DFT results

Ag3RhP2O8 in C2/m, monoclinic | r2SCAN+SOC | largest principal value of the undoped σ/τ tensor at 900 K 0.00089 ×10¹⁸ per Ω m s | σ2/τ (undoped, 900 K) 0.00044 ×10¹⁸ per Ω m s | smallest principal value of intrinsic σ/τ at 900 K 0.00026 ×10¹⁸ per Ω m s
Ag4Au4Pt in I4/mmm, tetragonal, (110) surface plane, 12.1 Å film | DFT-HSE06 (remark: doubtful: it includes the strain energy of another functional's geometry) | surface energy σ 0.88 J/m2
AgC2N3 (silver(I) dicyanamide) in Pnma, orthorhombic | DFT-HSE06 | theoretical largest Eg near the Fermi energy 4.615 eV | theoretical HOMO-LUMO energy gap ΔEHL 4.615 eV
β-MgPd3 in Pm-3m | DFT-r2SCAN | highest lattice vibrational frequency 258 cm^-1 | mean vibrational frequency 157 cm^-1 | Debye temperature from the mean lattice vibrational frequency 301 K | largest gap in the vibrational density of states (VDOS) 21 cm^-1 | ZPE 29.1 meV/atom | mass-specific isochoric heat capacity at 298 K 0.275 J/g·K
Zr23S32 in P1, triclinic | DFT-r2SCAN | spectral bandwidth of optical hyperbolicity 0.00 eV | C* (CIE L*C*h) 21 | L* value 68 | a* (CIE 1976 L*a*b*) 5 | colour coordinate b* 20 | lowest principal plasma energy 0.93 eV
IrSrP in P213, cubic, mobile holes (h⁺) | HSE06+SOC | Seebeck coefficient (1e+18 cm⁻³ doping, 600 K) 8 uV/K | Seebeck coefficient (1e+19 cm⁻³ doping, 600 K) 8 uV/K | Seebeck coefficient (1e+20 cm⁻³ doping, 600 K) 8 uV/K | Seebeck coefficient (1e+21 cm⁻³ doping, 600 K) 10 uV/K
Y2S3 in R-3m | r2SCAN+rVV10 | exfoliation energy 15.4 meV Å⁻²
Ca2Au2Bi in P4/mbm | r2SCAN+rVV10 | electric field gradient Vzz at Ca 2.02 ×10²¹ V/m² | asymmetry parameter of the electric field gradient at Ca 0.81 | Ca quadrupolar coupling magnitude 1.99 MHz | highest nuclear quadrupole resonance frequency of calcium 0.396 MHz | electric field gradient Vzz at Bi 8.58 ×10²¹ V/m² | asymmetry parameter of the electric field gradient at Bi 0.00
interface of In0.4375Al0.1875Ga0.375P with In0.4375Ga0.5625As0.3125P0.6875 on GaAs(001) | HSE06+SOC | CBM of the second layer relative to the first layer -0.266 eV | VBM of the first layer relative to the second layer -0.346 eV | theoretical Eg(first layer) 2.177 eV | theoretical Eg(second layer) 1.565 eV
La3Fe2Cr2CmO12 in Pmm2, orthorhombic | r2SCAN+U | energy above the convex hull 46 meV/atom | calculated density 7.52 g/cc | total moment μ_tot 0.00 μB per formula unit | formation energy per atom including spin-orbit coupling -2.940 eV/atom
PuPbK2Cl8 in Pmmm, orthorhombic | r2SCAN+rVV10 | me* 9.30 m_0
RhMnSrP2 in I-4m2, tetragonal | DFT-r2SCAN | N(EF) 0.39 per eV per atom
TiRbIO6 in P312, trigonal | DFT-HSE06 | theoretical minimum vertical gap between the valence and conduction bands 3.87 eV | theoretical band gap with SOC 3.76 eV | theoretical lowest direct energy gap with spin–orbit effects 3.87 eV
PbPtO4 in Cmmm, on the lattice of SnPtO4 | DFT-r2SCAN | theoretical energy gap 0.00 eV
AlNiTlF6 in P312, trigonal | r2SCAN+U | average Bader charge of Tl 0.93 e | average Bader charge of Ni 1.49 e | average Bader charge of Al 2.63 e | average Bader charge of F -0.84 e
C20H12Cd3N2O12 in P-1, triclinic | r2SCAN+rVV10 | 2p orbital population per C atom (occupied states) 2.5 | DOS-weighted average of E − E_VBM over occupied C 2p states -5.31 eV | 2p orbital population per O atom (occupied states) 4.8 | DOS-weighted average of E − E_VBM over occupied O 2p states -3.68 eV
Ca5Ge3O11 in P-1, Ca vacancy, site 2i at 0.0 0.03 0.24, in the growth that favours it most | r2SCAN with HSE06 band edges | formation energy in the +1 charge state with the Fermi level at the valence band maximum 2.92 eV | formation energy in the 0 charge state with the Fermi level at the valence band maximum 4.47 eV | formation energy in the -1 charge state with the Fermi level at the valence band maximum 5.05 eV | formation energy in the -2 charge state with the Fermi level at the valence band maximum 7.07 eV
BaSb2B4O12 in C2/c | DFT-r2SCAN | electric field gradient Vzz at Ba 11.0 ×10²¹ V/m² | asymmetry parameter of the electric field gradient at Ba 0.13 | Ba quadrupolar coupling magnitude 62.7 MHz | highest nuclear quadrupole resonance frequency of barium 31.4 MHz
CuSe2Br in P21/c, monoclinic | r2SCAN+rVV10 | highest lattice vibrational frequency 278 cm^-1 | mean vibrational frequency 133 cm^-1 | Debye temperature from the mean lattice vibrational frequency 255 K | largest gap in the vibrational density of states (VDOS) 46 cm^-1 | ZPE 24.7 meV/atom | mass-specific isochoric heat capacity at 298 K 0.317 J/g·K
RhSF in P3m1, trigonal, at 600 K | r2SCAN+rVV10 | force from third-order IFCs as % of that from second-order IFCs at classical thermal displacements 21 | percentage of the inverse lifetime of heat-carrying phonons due to four-phonon collisions 9 | percentage contribution of tunneling to thermal conductivity 1
Ni3Co3La3As5P in P1, triclinic, middle pair | DFT (LDA) (remark: doubtful: it includes the strain energy of another functional's geometry) | pairwise interaction energy ΔE_int (positive = repulsive) 0.179 eV
GaN5O14 in I-4, tetragonal | DFT-r2SCAN | clamped-ion permittivity ε∞ computed with the r2SCAN functional 2.45
a-SiO2–Al2O3 (75.8 mol% SiO2, 24.2 mol% Al2O3) | r2SCAN+rVV10 (remark: a learned potential made the glass) | dielectric constant (electronic part) 2.26 | relative permittivity εr (static) 4.85
PrMo6S8 in R-3 | DFT-r2SCAN | mean atomic volume 18.7 Å3/atom
HfAl3Si in P4/nmm | DFT-r2SCAN | net spin moment 0.00 Bohr magnetons per atom
rock salt strontium monoxide, Fe_Sr | DFT-HSE06 | (2+/+) level relative to the valence band maximum 0.54 eV | (2+/+) level's depth below the conduction band minimum 4.26 eV | (+/0) level relative to the valence band maximum 2.04 eV | (+/0) level's depth below the conduction band minimum 2.76 eV | (0/−) level relative to the valence band maximum 4.54 eV | (0/−) level's depth below the conduction band minimum 0.26 eV
ZrSnS3 in Pnma | r2SCAN+rVV10 | effective electron mass in the b direction 0.31 m_0 | electron effective mass along [001] 5.1 m_0 | me* along a 11 m_0
SnMnKCl5 in C2/c, monoclinic | r2SCAN+U+rVV10 | 5p orbital population per Sn atom (occupied states) 1.3 | 3p orbital population per Cl atom (occupied states) 5.6 | DOS-weighted average of E − E_VBM over occupied Cl 3p states -2.91 eV
CoCu in P3m1, at 2 GPa | DFT-PBEsol | mean atomic volume 10.7 Å3/atom
Ru2ZrAl in P4/mmm | DFT-r2SCAN | reflectivity for light of wavelength 450 nm 52 % | reflectivity for light of wavelength 550 nm 46 % | reflectivity for light of wavelength 633 nm 46 % | reflectivity for light of wavelength 650 nm 45 %
PbFeSr2O6 in I4/m, tetragonal | DFT (LDA) (remark: not the ground state) | density of states within about 0.2 eV of the Fermi energy 0.439 states/eV per atom | spin polarization ratio near the Fermi energy -64.07 % | largest single-site spin moment (m_max) 2.387 μ_B
InCuCo2MnSi in P4mm, tetragonal | DFT-r2SCAN | calculated density 7.74 g/cc | formation energy with respect to competing phases 54 meV/atom | energy of cohesion 4.23 eV/atom | density of states at the Fermi level 0.33 per eV per atom